Computed values

Q: What does r²SCAN give for TaWMo4 (No. 164)?
A: The cell volume V is 96.09 Å³, the number of atoms in the cell is 6 and the volume per atom is 16.02 Å³.

Task: estimate the r2SCAN+rVV10 result for TaMoReS6 (No. 1).
Answer: cell volume V 164.5 Å³ and number of formula units Z 1

Q: What does r²SCAN give for Y2Cu3Zn12Si2 (No. 166)?
A: The cell volume V (hexagonal axes, 57 atoms) is 849.9 Å³.

Task: estimate the PBE+D3(BJ) result for Bi4S4BrCl3 (No. 6).
Answer: cell volume V (12 atoms) 308.2 Å³

Task: estimate the r2SCAN+rVV10 result for MoRu4Ni3 (No. 25).
Answer: cell volume V 100.9 Å³ and number of atoms in the cell 8

Task: estimate the PBEsol result for Ti5MoN6 (C2/m).
Answer: cell volume V 224.6 Å³ and number of atoms in the cell 24

Q: What does r2SCAN+D3(BJ) give for Bi2In2Ga2Se9 (C2/m)?
A: The cell volume V (30 atoms) is 765.5 Å³.

Q: What does PBEsol give for Zn3As2O8 (P-1)?
A: The cell volume V is 159.3 Å³ and the number of atoms in the cell is 13.